DFT results

Sn2Mg3S4Se [R3m] | WC | calculated min. direct gap 0.673 eV
double perovskite NaGdMgWO6 | r²SCAN+U | crystal density 6.95 g cm⁻³ | formation energy ΔEcp relative to the most competing phases -21 meV atom⁻¹
CsAsS2 [R-3m] | r2SCAN | harmonic mean of the directional hole effective masses 0.629 mₑ
Pd3CuAl2 [P4/mmm] | r2SCAN | incompressibility 171 GPa
SrCu2 [I4_1/amd] | r2SCAN | CIE L* 81 | a* (CIELAB colour) -2 | b* (CIELAB color) 5 | C* value in CIELAB color space 5
NiAu5Cu6 [Cmmm], (010) surface plane, film 11.7 angstroms in thickness | r2SCAN (remark: doubtful) | average DOS within approximately ±0.2 eV of the Fermi level 0.271 states/eV per atom
BaAuTeF [P4/nmm], holes | r²SCAN + spin-orbit coupling (remark: The undoped crystal's own electrons and holes change the coefficient by 10 μV/K or more up to 10¹⁸ per cm³ at 900 K, and the second set's often at heavier doping and lower temperature too. Those values hang on the gap, and on giving electrons and holes the same relaxation time. r2SCAN usually makes a gap too narrow. HSE06 gives these bands a gap of 1.33 eV) | Seebeck coefficient at 300 K and a carrier concentration of 1e+18 cm⁻³ 508 μV/K | Seebeck coefficient at 300 K and a carrier concentration of 1e+19 cm⁻³ 310 μV/K | Seebeck coefficient at 300 K and a carrier concentration of 1e+20 cm⁻³ 126 μV/K | Seebeck coefficient at 300 K and a carrier concentration of 1e+21 cm⁻³ 40 μV/K
BaIrGe [P4/nmm] | HSE06 | average DOS within approximately ±0.2 eV of the Fermi level 0.563 states/eV per atom | modulus of rigidity (Hill average) 19.64 GPa | Young's modulus (Voigt–Reuss–Hill average) 48.47 GPa | stiffness matrix element C11 120.2 GPa | stiffness matrix element C12 27.60 GPa | stiffness matrix element C13 9.89 GPa
PbCd2SSe2 [P-3m1] | TM | harmonic mean of the directional hole effective masses 0.484 mₑ
BaAu3Ge [P4/nmm] | r2SCAN (remark: has imaginary modes) | phonon ω_min (imaginary modes negative) -7 cm⁻¹ | phonon cutoff frequency 204 cm⁻¹
NbMoS4 [R3m], pressurized to 1.5 GPa | LAK | average DOS within approximately ±0.2 eV of the Fermi level 0.442 states/eV per atom
beta-AgAlO2 | r2SCAN | incompressibility 122 GPa
Hf4Bi2SbAs [P-3m1] | r2SCAN | average atomic basin volume of hafnium from Bader analysis 16.0 Å3 | average atomic basin volume of bismuth from Bader analysis 33.9 Å3 | average atomic basin volume of antimony from Bader analysis 31.7 Å3 | average atomic basin volume of arsenic from Bader analysis 26.2 Å3
TaW7 [Immm] | HSE06 | calculated bandgap energy 0.00 eV
CdSnP2 (101) (I-42d)/ZnGeAs2 (101) (I-42d), lattice match 3 | r²SCAN+rVV10 | work of separation per unit interface area 1.74 J/m2 | closest approach of atoms across the junction 2.32 Å
monoclinic ZnSiO3 pyroxene | r2SCAN | heat of formation -2.46 eV atom⁻¹ [experiment: formation enthalpy = -2.616 eV/atom (monoclinic, 298 K)]
YAuO2 [R-3m], p-type conduction | HSE06 + spin-orbit coupling | Seebeck coefficient at 300 K and a carrier concentration of 1e+18 cm⁻³ 735 μV/K | Seebeck coefficient at 300 K and a carrier concentration of 1e+19 cm⁻³ 537 μV/K | Seebeck coefficient at 300 K and a carrier concentration of 1e+20 cm⁻³ 342 μV/K | Seebeck coefficient at 300 K and a carrier concentration of 1e+21 cm⁻³ 164 μV/K
MnFe7 [I4/mmm], (104) surface plane | r2SCAN | surface energy γ 2.43 J/m2
MgPb2S2Se [Immm] | PET-OMat-S (machine-learned potential) | lowest zone-center optical phonon frequency (negative if imaginary) 35.48 cm⁻¹
CuMnFeO4 [P4_122] | r²SCAN+U | magnetic moment at the Cu site 0.18 μ_B | magnetic moment at the Mn site -2.81 μ_B | magnetic moment at the Fe site 3.96 μ_B
SrPd4SnAs2 [P4/mmm] | r2SCAN | 4d-projected local density of states at the Fermi level per eV per strontium atom 0.23 | 4d-projected local density of states at the Fermi level per eV per palladium atom 0.30 | 5s-projected local density of states at the Fermi level per eV per tin atom 0.054 | 5p-projected local density of states at the Fermi level per eV per tin atom 0.54 | 4s-projected local density of states at the Fermi level per eV per arsenic atom 0.053 | 4p-projected local density of states at the Fermi level per eV per arsenic atom 0.34
MgRuSi [Fmmm], 99Ru Mössbauer spectrum | r2SCAN | isomer shift (IS) at the Ru site relative to Ru metal -0.43 mm/s | eQV_zz(Ru) 0.33 mm/s | Vzz at the Ru nucleus 4.27 ×10²¹ V/m² | EFG asymmetry (Ru) 0.07
CoV3Ge2 [P3m1] | PET-OMat-S (machine-learned potential) | modulus of rigidity (Hill average) 41.78 GPa | Young's modulus (Voigt–Reuss–Hill average) 115.6 GPa | stiffness matrix element C11 232.8 GPa | stiffness matrix element C12 162.7 GPa | stiffness matrix element C13 102.5 GPa | stiffness matrix element C33 288.0 GPa
Sc3Zn4Ge2 [P-62m] | r2SCAN | number of 4p electrons per germanium atom in filled states 3.7 | occupied Ge 4p band center relative to the Fermi level -3.37 eV
SiSeS [C2/m], Mn-for-Si substitution | r²SCAN+rVV10 with HSE06 band edges | ZPL energy for electron capture by the 0 charge state 1.70 eV | reorganization energy for electron capture by the q = 0 defect 0.47 eV | average phonon energy ⟨ħω⟩ for electron trapping at a defect of charge 0 33 meV | PL peak position for radiative electron capture by the 0 charge state 1.23 eV | emission bandwidth at 300 K for electron capture by a center of charge 0 0.39 eV
D019 MoCo3, (10-11) surface plane, outermost layer 2 Co, subsurface MoCo | r2SCAN | surface energy γ 2.95 J/m2
Pd5In2Sb [I4/mmm] | r2SCAN | average atomic basin volume of palladium from Bader analysis 17.1 Å3 | average atomic basin volume of indium from Bader analysis 15.8 Å3 | average atomic basin volume of antimony from Bader analysis 18.9 Å3
La2Y3Sn4 [P2_1/c] | r2SCAN | average QTAIM charge of La 1.41 e | average QTAIM charge of Y 1.55 e | average QTAIM charge of Sn -1.86 e
Hf3Rh2In3 [P-62m] | r²SCAN, for its lowest face | γs 1.53 J/m2 | work function 4.16 eV
Ca3Al2Si3O12 [Ia-3d] | r2SCAN | lattice vibrational free energy at 50 K 89 meV atom⁻¹ | lattice vibrational free energy at 100 K 88 meV atom⁻¹ | lattice vibrational free energy at 200 K 84 meV atom⁻¹ | lattice vibrational free energy at 298 K 73 meV atom⁻¹ | lattice vibrational free energy at 600 K 10 meV atom⁻¹ | lattice vibrational free energy at 1000 K -126 meV atom⁻¹
CdHg2Se2Te [Cmc2_1] | SOGGA11-X | calculated bandgap energy 2.07 eV
CaRu2Sn2B [P4/mmm] | r2SCAN | dip position in the reflection spectrum 540 nm | reflectance at the dip 39 %